Simulation summary

According to r2SCAN, monoclinic PaO(PO4) (C2/c, #15) has a cell volume V (Z = 4) of 441.8 Å³.
According to r2SCAN, orthorhombic CdMg3O4 (Pmm2, #25) has a unit-cell volume of 102.6 Å³ and a number of formula units Z of 1.
According to SevenNet-0 (machine-learned potential), Ba2ZrNbO6 (Fm-3m) has a unit cell volume of 594.4 Å³ and a number of formula units Z of 4.
According to r2SCAN+rVV10, antifluorite disodium telluride has a unit-cell volume (12 atoms) of 381.5 Å³.
According to PBEsol, tetragonal BaSrCa2Te8 (P422, #89) has a volume of the unit cell (12 atoms) of 391.1 Å³.
At the MACE-MPA-0+D3(BJ) (machine-learned potential) level, trigonal Li2ZrBr6 (P-31m, #162) shows a volume of the unit cell (9 atoms) of 238.8 Å³ and a volume per atom of 26.53 Å³.
At the r2SCAN+rVV10 level, orthorhombic silicon monotelluride (Cmcm, #63) shows a unit cell volume (16 atoms) of 496.3 Å³.
According to PBE, BC8 elemental tin has a conventional cell volume (16 atoms) of 533.0 Å³ and a volume per atom of 33.32 Å³.
At the PBE level, cubic Li3Ge (Fm-3m, #225) shows a unit-cell volume of 243.7 Å³, a number of atoms in the cell of 16 and a volume per atom of 15.23 Å³.
At the PBE+U level, rhombohedral Ba2CaV2O8 (R-3m, #166) shows a unit-cell volume (hexagonal axes) of 609.6 Å³ and a number of atoms in the cell of 39.
According to PBEsol, triclinic Li2MgC2O6 (P-1, #2) has a unit cell volume of 100.0 Å³ and a number of atoms in the cell of 11.
At the r2SCAN level, Mg2SiO4 (Cmmm) shows a cell volume (14 atoms) of 136.5 Å³.
According to rSCAN, body-centered cubic molybdenum has a unit cell volume of 31.22 Å³ and a number of atoms in the cell of 2.
According to PET-OMAD-S (machine-learned potential), SnO2 (P42/nmc) has a unit cell volume (6 atoms) of 68.58 Å³ and a volume per atom of 11.43 Å³.
At the r2SCAN level, monoclinic LuCuW2O8 (P2/c, #13) shows a unit cell volume of 286.6 Å³ and a number of formula units Z of 2.
At the PET-OMat-S (machine-learned potential) level, wurtzite aluminium nitride shows a conventional cell volume (Z = 2) of 42.53 Å³.